DFT results

crystal	space group	functional	result
CePdP	P6₃/mmc	PBEsol	unit cell volume 115.6 Å³; number of atoms in the cell 6
CaLa₂Pt₂	P4/mbm	PBEsol	unit cell volume 254.8 Å³; number of atoms in the cell 10; volume per atom 25.48 Å³
Pb₂MgWO₆ (lead magnesium tungstate)	P2₁/c	r2SCAN	unit cell volume (20 atoms) 254.1 Å³
ordered Ta₀.₅Nb₀.₅O₂	Cmmm	revPBE	unit cell volume 145.5 Å³; number of atoms in the cell 12
RbLiH2Cl4	I222	AM05	unit cell volume 389.2 Å³; number of formula units Z 2
ordered Sn₀.₂₅Si₀.₇₅	R3m	MACE-MPA-0 (machine-learned potential)	unit cell volume (hexagonal axes, 12 atoms) 287.6 Å³
Ba₂CuAsBi	Cmc2₁	r2SCAN	unit cell volume 666.5 Å³; number of formula units Z 4; volume per atom 33.33 Å³
ordered Sn₀.₂₅Ge₀.₅Si₀.₂₅O₂	Pmmm	PBE	unit cell volume (12 atoms) 121.0 Å³; volume per atom 10.08 Å³
HfGa7	Fm-3m	HSE06	unit cell volume (32 atoms) 568.7 Å³
Pb₄GeSTe₄	I4mm	SevenNet-0 (machine-learned potential)	unit cell volume (20 atoms) 660.9 Å³
K3RbF8	Immm	r²SCAN+D3(BJ)-ATM	unit cell volume 400.0 Å³; number of formula units Z 2; volume per atom 16.67 Å³
TaTiNb5Pd	Immm	r2SCAN	unit cell volume 277.4 Å³; number of formula units Z 2